Simulation summary

DFT (PBEsol) predicts that BiIn2Se (R-3m, #166) (fixed In2BiTe cell) (remark: without LO-TO splitting) has a maximum zone-center phonon frequency (no LO-TO splitting) of 101 1/cm.
GFN1-xTB (tight binding) predicts that AsIn2P (P3m1, #156) (+2.4% (0001) biaxial strain, out-of-plane dimension fixed) (remark: without LO-TO splitting) has a maximum zone-center phonon frequency (no LO-TO splitting) of 322 1/cm.